Calculated properties

Compound; Symmetry; System; Theory; Remark; Result
FeN; F-43m; T = 600 K; r²SCAN; These force constants put the top of the spectrum at 581 cm⁻¹, where frozen waves give 616, so the fit is doubtful; "phononic part of the thermal conductivity 54 W/mK; isotopically pure lattice thermal conductivity 55 W/mK; lattice thermal conductivity including grain-boundary scattering (100 nm grains) 23 W/mK; lattice heat diffusivity 16 mm²/s; CV per unit volume 3.50 MJ/(m³ K); Cv-weighted anharmonic phonon linewidth as % of frequency 0.85"
MnAs3; Pnma; -; r²SCAN with spin–orbit coupling; -; "magnetic anisotropy energy density 0.48 MJ/m³; μ₀H_K 2.4 T; magnetic hardness parameter κ 1.54; upper limit of the energy product 51 kJ/m³; spin magnetization 0.51 T"
C14H10BrNS; P-1; -; r²SCAN+rVV10 shifted to the HSE06 gap; -; "lowest photon energy with direct absorption coefficient α_dir ≥ 1 μm⁻¹ 4.25 eV; theoretical onset energy in excess of the band gap Eg 0.03 eV; lowest photon energy with direct absorption coefficient α_dir ≥ 10 μm⁻¹ 4.32 eV; α at 589 nm (direct transitions only) 0.00 per μm; maximum theoretical PV efficiency for a 0.5-micrometer-thick absorber (direct absorption only) 0.0 %"
SrAg5Te4; Immm; -; r²SCAN+rVV10; -; "number of 4d electrons per silver atom in filled states 9.9; barycentre of the filled part of the Ag 4d band referenced to the Fermi energy -4.19 eV; number of 5s electrons per tellurium atom in filled states 1.8; barycentre of the filled part of the Te 5s band referenced to the Fermi energy -11.24 eV; number of 5p electrons per tellurium atom in filled states 4.9; barycentre of the filled part of the Te 5p band referenced to the Fermi energy -2.61 eV"
Co2ZrNbF12; R-3; -; r²SCAN+U+rVV10; the magnetic order is undecided; total magnetic moment per atom 0.0 Bohr magnetons per atom
Y2AuZn; P4/mmm; -; r²SCAN; -; "spectral width of the hyperbolic regime 0.00 eV; average interband ε₂ between 800 and 2500 nm 33"
Y4GeSi3; Pmm2; (001) surface, ending in Y over Si and Ge and, on the other side, ending in Y over Si, Si, Y, Y and Ge; r²SCAN; -; "mean specific surface energy 1.10 J/m²; isotropic part of the mean tensile surface stress 1.3 N/m"
CaPaF6; Fm-3m; -; r²SCAN; -; "VBM offset between the two spin channels 5.65 eV; opposite-spin conduction band edge above the CBM 0.03 eV"